Simulation summary

rock-salt InAs (space group Fm-3m); DFT (r2SCAN); volume of the unit cell: 183.8 Å³; number of formula units Z: 4
NiFe₃Si₄ (space group R3); DFT (r2SCAN); unit-cell volume (hexagonal axes, 24 atoms): 259.4 Å³; volume per atom: 10.81 Å³
TaLaBa₂Se₆ (space group R3̄); vdW-DF2; unit-cell volume (hexagonal axes): 998.6 Å³; number of formula units Z: 3
PdLi₂Te (space group Fm3̄m); r²SCAN+rVV10; unit cell volume: 259.2 Å³; number of atoms in the cell: 16; volume per atom: 16.20 Å³